crystal	space group	system	theory	remark	result
BaMgGe	P4/nmm	-	r2SCAN+SOC	The undoped crystal's own electrons and holes change the coefficient by 10 μV/K or more up to 10²⁰ per cm³ at 300 K, up to 10²⁰ at 600 K and up to 10²¹ at 900 K, and the second set's often at heavier doping and lower temperature too. Those values hang on the overlap, and on giving electrons and holes the same relaxation time. r2SCAN can close a real gap. HSE06 gives these bands no gap	S (undoped, 300 K) 14 μV/K; S (undoped, 600 K) 24 μV/K; S (undoped, 900 K) 28 μV/K
Bi₂TeO₆	P2₁/c	fluorine-on-oxygen substitution (F_{O}), at (0.26, 0.78, 0.1) on a 4e lattice site	HSE06	-	transition level (1+/1-) above E_v 3.18 eV; transition level (1+/1-) below E_c 1.74 eV
MgCdS2	P-4m2	-	r2SCAN	-	one-third of the trace of the high-frequency dielectric tensor 4.517; orientationally averaged refractive index in the long-wavelength limit 2.125; Δn (n_e − n_o) -0.009
RbNaInCl₃	P2₁/m	-	r2SCAN+rVV10	-	energy above the convex hull 111 meV per atom; cohesive energy per atom 3.16 eV per atom; density ρ 2.78 g/cm3
K3NpF6	P21/c	-	r2SCAN	-	electron effective mass at 3° from the normal to the ab plane 0.56 m_0; electron effective mass perpendicular to that direction 0.58 m_0
SrMgGaAl₂	Imm2	-	r2SCAN	-	Sr 4d contribution to N(E_F) in states per eV per Sr atom 0.32; Ga 4s contribution to N(E_F) in states per eV per Ga atom 0.018; Ga 4p contribution to N(E_F) in states per eV per Ga atom 0.30; Al 3p contribution to N(E_F) in states per eV per Al atom 0.22
film of Ni₅Ga₃ on AlGaN₂ (0001̄)	-	-	r2SCAN	-	specific interface energy γ_i 2.08 J m⁻²
TlTbTe2	R-3m	-	r2SCAN+rVV10	-	root-mean-square displacement of Tl along one axis at 0 K 0.045 angstrom; root-mean-square displacement of Tb along one axis at 0 K 0.037 angstrom; root-mean-square displacement of Te along one axis at 0 K 0.040 angstrom
V₂W	P3̄m1	-	r2SCAN	-	total DOS at the Fermi energy calculated with SOC 1.15 per eV per atom; cohesive energy including spin-orbit coupling 5.67 eV per atom
Ba₅Ti₄TaO₁₅	Cmmm	-	r2SCAN+U	-	5p orbital population per Ba atom (occupied states) 5.9; DOS-weighted average of E − E_F over occupied Ba 5p states -12.99 eV; 3d orbital population per Ti atom (occupied states) 2.0; DOS-weighted average of E − E_F over occupied Ti 3d states -5.25 eV; 5d orbital population per Ta atom (occupied states) 2.3; DOS-weighted average of E − E_F over occupied Ta 5d states -6.52 eV
V₃B₄ (001) on top of SnF₃ (100)	-	-	r2SCAN+rVV10	this method failed a lab check: work of separation	work of separation 2.25 J m⁻²
Pmc21 ScAlN2(010) [wurtzite (10-10)] on Fm-3m SrO(100)	-	-	r2SCAN+rVV10 with HSE06 band edges	-	VBO (film relative to the substrate) 2.06 eV; CBO (film relative to the substrate) 1.49 eV
CsLiCoBr₄	P2₁/m	-	r2SCAN+U+rVV10	-	electric field gradient V_zz at Cs -1.32 ×10²¹ V/m²; electric field gradient asymmetry η at the cesium nucleus 0.10; absolute value of the nuclear quadrupole coupling constant of cesium 0.110 MHz; position of the highest-frequency peak in the cesium NQR spectrum 0.023 MHz; electric field gradient V_zz at Li -0.011 ×10²¹ V/m²; electric field gradient asymmetry η at the lithium nucleus 0.79
LuPaO₄	P4/mmm	-	r2SCAN shifted to the HSE06 gap	-	energy at which direct absorption first reaches 1 per micrometre 4.77 eV; theoretical onset–gap separation (E_onset − E_gap) 0.82 eV; energy at which direct absorption first reaches 10 per micrometre 5.23 eV; direct optical absorption coefficient α at λ = 589 nm 0.00 per μm; ideal solar conversion efficiency of a 0.5 micron thick PV cell without phonon-assisted absorption 0.0 %
La₂CuPN	P2₁/m	-	r2SCAN	-	shortest Cu–N distance 1.95 angstrom; shortest Cu–P distance 2.32 angstrom; shortest La–N distance 2.37 angstrom
InGaSSe	R3m	+1.6% biaxial strain in the (0001) plane	rVV10	-	energy relative to the unstrained structure 3.518 meV per atom; average in-plane stress (tensile positive) 1.306 GPa